DFT results

r2SCAN+rVV10 run on AgF2O6S2 (P-1, #2) finished: cell volume (Z = 1) = 154.2 Å³, volume per atom = 14.02 Å³
optB86b-vdW run on CdGa2Te4 (R-3m, #166) finished: unit cell volume (hexagonal axes, 21 atoms) = 668.2 Å³, volume per atom = 31.82 Å³
DFT (LDA) run on Si2Sn (I-4m2, #119) finished: cell volume = 289.7 Å³, number of formula units Z = 4
DFT (r2SCAN) run on Si2YZn2 (C2/m, #12) finished: cell volume V (10 atoms) = 173.1 Å³, volume per atom = 17.31 Å³
DFT (LDA) run on NbSe8TaTi2 (C2/m, #12) finished: volume of the unit cell = 493.1 Å³, number of formula units Z = 2, volume per atom = 20.54 Å³
MACE-MPA-0 (machine-learned potential) run on CaCoO2 (P4/mmm, #123) finished: unit cell volume (Z = 1) = 49.26 Å³
PET-OMAD-S (machine-learned potential) run on NNbO (I41md, #109) finished: volume of the unit cell (12 atoms) = 156.3 Å³
hybrid DFT (HSE06) run on KPtH3 (P63/mmc) finished: unit-cell volume = 152.1 Å³, number of atoms in the cell = 10
r2SCAN+D3(BJ) run on AsCd2O6Y (R3, #146) finished: unit cell volume (hexagonal axes) = 359.1 Å³, number of atoms in the cell = 30
DFT-PBEsol run on HfZr3C2As2 (P3m1) finished: volume of the conventional unit cell = 126.9 Å³, number of formula units Z = 1, volume per atom = 15.86 Å³
DFT (LDA) run on Al2TaW (Pm, #6) finished: volume of the unit cell = 61.34 Å³, number of formula units Z = 1
MACE-MPA-0 (machine-learned potential) run on Sc5In2Al (I4/mmm) (remark: doubtful: it relaxed to a cell whose proportions differ from the given one's by over 8%) finished: unit cell volume (Z = 2) = 359.3 Å³
DFT (r2SCAN) run on NRuW (Imma, #74) finished: volume of the unit cell = 140.4 Å³, number of formula units Z = 4
DFT (r2SCAN) run on As2BaGeO8 (C2/m, #12) finished: conventional cell volume (24 atoms) = 336.0 Å³
hybrid DFT (HSE06) run on In3Ti2 (P4/m, #83) finished: cell volume V = 196.6 Å³, number of atoms in the cell = 10
PET-MAD-S 1.6 (machine-learned potential) run on F6PbSr (R-3, #148) finished: volume of the conventional unit cell (hexagonal axes, Z = 3) = 325.5 Å³
vdW-DF-C09 run on SnSiO4 (Pmn21) finished: unit cell volume = 121.5 Å³, number of formula units Z = 2
MACE-MPA-0 (machine-learned potential) run on GeSnTe4 (Cmmm, #65) (remark: doubtful: it relaxed to a cell whose proportions differ from the given one's by over 8%) finished: cell volume V = 402.1 Å³, number of formula units Z = 2
DFT-PBEsol run on V4FeCo5Al2 (I4/mmm) finished: cell volume = 276.7 Å³, number of formula units Z = 2
DFT (LDA) run on O6SrTa2 (P-31m, #162) finished: unit cell volume = 123.0 Å³, number of atoms in the cell = 9
SevenNet-0 (machine-learned potential) run on Co2O6SrZr (P4/mmm, #123) finished: unit cell volume (Z = 1) = 107.4 Å³
DFT (r2SCAN) run on Be3Co5GeSi (R3m, #160) finished: volume of the conventional unit cell (hexagonal axes, 30 atoms) = 284.1 Å³, volume per atom = 9.470 Å³
N12 run on Ba2Ge3Sn (Pmm2, #25) finished: volume of the unit cell = 174.6 Å³, number of formula units Z = 1
SevenNet-0 (machine-learned potential) run on Sn2Ta (P6222, #180) (remark: doubtful: it relaxed to a cell whose proportions differ from the given one's by over 8%) finished: volume of the unit cell (Z = 3) = 197.1 Å³